Calculations on the zinc phosphide Zn₃P₂ in Pn-3m, #224 with PBEsol yield a formation energy of 0.00 eV per atom. Experimentally, Zn3P2 (P42/nmc) has a formation enthalpy of -159.1 kJ/mol (298 K).
With PBEsol, we obtain for cubic Rb₂Se (pressurized to 1 GPa) a Poisson's ratio (Hill average) of 0.342, a longitudinal speed of sound in a polycrystal of 2.887 km/s, a transverse speed of sound in a polycrystal of 1.416 km/s and an elastic Debye temperature of 139.0 K.
With r²SCAN, we obtain for Sr2GeN2 in P42/mbc a formation energy of -0.82 eV per atom.
With r²SCAN, we obtain for the molybdenum gallium germanide MoGaGe₂ in P4₂/mnm, #136 a formation energy of -0.02 eV per atom.
Calculations on the cesium scandium thallium chloride Cs₂ScTlCl₆ in Fm-3m, #225 with PBE (remark: doubtful) yield a mean electron effective mass of 1.82 electron masses.
Calculations on the tantalum ruthenium nitride TaRuN in P4/nmm, #129 with PET-OMAD-S (machine-learned potential) yield a shear modulus (Hill average) of 154.2 GPa, a Young's modulus (Hill average) of 395.4 GPa, an elastic constant C11 of 511.2 GPa, an elastic constant C12 of 274.3 GPa, an elastic constant C13 of 190.9 GPa and an elastic constant C33 of 420.4 GPa.
Calculations on the scandium gold germanide ScAuGe in P6₃mc, #186 (-4.5% biaxial strain in (0001), no Poisson relaxation) with PET-OMat-S (machine-learned potential) yield an energy relative to the unstrained cell of 78.91 meV/atom and a mean in-plane stress, positive in tension of -16.56 GPa.
Calculations on the strontium lead iodide SrPb₂I₆ in P-31m, #162 with r²SCAN+rVV10 yield a static dielectric constant of 11.1.